Computed values

With r²SCAN+rVV10, we obtain for MgZr2N (space group P-3m1) a cell volume V (4 atoms) of 71.12 Å³ and a volume per atom of 17.78 Å³.

Calculations on HfNbTiO6 (space group P3m1) with DFT-LDA yield a volume of the conventional unit cell of 87.77 Å³ and a number of atoms in the cell of 9.